First-principles data

Compound, Symmetry, Functional, Result
BCo₄Gd, P6/mmm, r²SCAN, conventional cell volume (12 atoms) 149.3 Å³
Ca₂InSn, Amm2, r²SCAN, conventional cell volume (8 atoms) 246.0 Å³
TiW₂, Cmmm, HSE, conventional cell volume (Z = 4) 189.2 Å³
IPdSe₂, Pmma, optB86b-vdW, conventional cell volume (Z = 2) 196.6 Å³
2H-NbTe₂, P6₃/mmc, rev-vdW-DF2, conventional cell volume 161.0 Å³; number of formula units Z 2
GeLaMn₂Si, I4mm, vdW-DF, conventional cell volume (Z = 2) 186.7 Å³; volume per atom 18.67 Å³
BO₃Yb, R3̄c, r²SCAN, conventional cell volume (hexagonal axes) 342.3 Å³; number of atoms in the cell 30; volume per atom 11.41 Å³
ZnTe, F-43m, r²SCAN, conventional cell volume 229.6 Å³; number of formula units Z 4
fcc Ni, -, GGA-PBEsol, conventional cell volume 41.60 Å³; number of atoms in the cell 4
AgCu₄Nb, F4̄3m, HSEsol, conventional cell volume 314.2 Å³; number of formula units Z 4
CaCo₄N₄Sr, I422, r²SCAN, conventional cell volume 287.9 Å³; number of formula units Z 2; volume per atom 14.39 Å³
V5S8, P2/m, r²SCAN, conventional cell volume (13 atoms) 241.5 Å³; volume per atom 18.58 Å³
AgCrO₄V, Pmma, r²SCAN+U, conventional cell volume 164.8 Å³; number of atoms in the cell 14; volume per atom 11.77 Å³
SSe₄SnZn₄, R3m, HSE12s, "conventional cell volume (hexagonal axes, 30 atoms) 742.5 Å³"
AlCr₂LuO₆, R3, r²SCAN, "conventional cell volume (hexagonal axes, Z = 3) 307.3 Å³; volume per atom 10.24 Å³"
Gd₂Ge₂Mg, P4/mbm, r²SCAN, conventional cell volume 229.5 Å³; number of formula units Z 2
Pd2Co3, I4/mmm, GGA-PBEsol, conventional cell volume (10 atoms) 122.0 Å³
Cr₂F₅, C2/c, r²SCAN+rVV10, conventional cell volume 346.9 Å³; number of formula units Z 4
NaInGa2S4, I4/m, HISS, conventional cell volume (16 atoms) 378.4 Å³
Al4PN3, P-43m, WC, conventional cell volume (8 atoms) 101.3 Å³
F₉MgSn₂, P1̄, r²SCAN, conventional cell volume 700.3 Å³; number of formula units Z 4
Sr2In2Ga, C2/m, r²SCAN, conventional cell volume 606.2 Å³; number of formula units Z 4
GaInO3, R32, GGA-PBEsol, conventional cell volume (hexagonal axes) 335.5 Å³; number of formula units Z 6
SV, P6̄m2, r²SCAN, conventional cell volume (Z = 1) 26.30 Å³; volume per atom 13.15 Å³